| Crystal | Method | Remark | out-of-plane static dielectric constant of the film material (bulk value) | Clamped-ion bulk permittivity of the film material in the film thickness direction |
|---|---|---|---|---|
| La2Zr2O7(110) deposited on Ti(0001) | r2SCAN+rVV10 | this method missed its lab check | 28.1 | 4.48 |
| P63mc BeO(11-20) on P63/mmc Ti(10-10) | r2SCAN+rVV10 | this method missed its lab check | 6.71 | 2.95 |